DFT results

According to r²SCAN, ZrTiVS₆ (P3m1, no. 156) has a near-Fermi-level density of states (DOS, window half-width ≈ 0.2 eV) of 0.207 states/eV per atom, a spin polarization near E_F of 87.99 % and a largest local magnetic moment (spin contribution) of 1.246 μB.

According to r²SCAN, Ca4Ag2N (I41/amd) has a single-crystal elastic constant C11 of 89.2 GPa, a single-crystal elastic constant C12 of 27.2 GPa, a single-crystal elastic constant C13 of 28.8 GPa, a single-crystal elastic constant C33 of 63.7 GPa, a single-crystal elastic constant C44 of 16.3 GPa and a single-crystal elastic constant C66 of 18.9 GPa.

According to HSE, CaCdSe₂ (R-3m, no. 166) has a calculated E_gap of 2.60 eV.

At the r²SCAN+rVV10 level, Pd2VSe6 (C2/m) shows a volume of 20.5 Å³/atom.

At the r²SCAN+rVV10 level, amorphous La₀.₈₈Si₀.₁₂O₁.₅₆ (remark: a learned potential made the glass) shows a high-frequency dielectric constant of 4.11 and an ε(0) of 24.8.

According to HSE06 with spin–orbit coupling, hole carriers in CdS (R3m, no. 160) has a S (900 K, doping 1e+18 cm⁻³) of 726 uV/K, a S (900 K, doping 1e+19 cm⁻³) of 528 uV/K, a S (900 K, doping 1e+20 cm⁻³) of 333 uV/K and a S (900 K, doping 1e+21 cm⁻³) of 155 uV/K.

At the r²SCAN+rVV10 level, Si(110) (Fd-3m) deposited on LaAlO₃(110) (Pm-3m) shows a work of interfacial separation of 2.06 J/m^2, a minimum interfacial distance of 1.75 Å and an interfacial dipole of 2.40 eV.

At the r²SCAN with HSE06's shift level, amorphous In₀.₁₆Ge₀.₂₅Sb₀.₁₁Se₀.₄₈ (remark: a learned potential made the glass) shows a n (λ = 1550 nm) of 3.962.

At the HSE level, B₈O₃S₆ (P321, no. 150) shows a calculated E_g (direct) of 3.93 eV.

At the HSE level, the (100) surface of BaH2TeO2F4 (Pmn21) (16.4 Å film) shows a distance between the top and bottom atomic planes of the slab of 16.13 Å and a minimum interatomic distance of 0.961 Å.

According to r²SCAN, La₂Zn₂Sn (Cmmm, no. 65) has a mean atoms-in-molecules (AIM) basin volume for La of 24.8 Å³, a mean atoms-in-molecules (AIM) basin volume for Zn of 22.0 Å³ and a mean atoms-in-molecules (AIM) basin volume for Sn of 34.9 Å³.

At the r²SCAN level, Pd₄Ga (Fdd2, no. 43) shows a bare conduction-electron plasma energy E_p of 3.94 eV, a localized surface plasmon resonance quality factor −ε_1/ε_2 at 633 nm of 0.31, an absorptance averaged over the solar spectrum in the opaque limit of 36 %, a visible light transmittance of a 10 nm film of 22 %, a hyperbolic bandwidth of 0.00 eV and an absorptive part ε_2 of the interband dielectric function averaged from 800 to 2500 nm of 46.